r²SCAN run on monoclinic Al3Ir2La2 (C2/m) finished: elastic constant (C46) = 4.3 GPa